Calculated properties

Within DFT (r2SCAN), SiO<sub>2</sub> (C222<sub>1</sub>) is found to have a total magnetic moment of 0.00 μB per formula unit.